compound  symmetry  theory  remark  total spin moment [μB per formula unit]
ThC3  C2/m  r2SCAN meta-GGA  -  0.00
FeNbP  Pnma  r2SCAN meta-GGA  -  0.00
CoCu2Ni  P3m1  DFT (PBEsol)  another spin order may be lower  2.13
Al4GaGeRu4  Amm2  r2SCAN meta-GGA  -  0.00
Na5Al3F14  P4/mnc  r2SCAN meta-GGA  -  0.00
Hf5Mn11Nb2Sc  Pm  r2SCAN meta-GGA  the magnetic order is undecided  2.10
Ac2AlFeO6  R-3  r2SCAN+U  -  0.00
GePbPd  P213  r2SCAN meta-GGA  -  0.00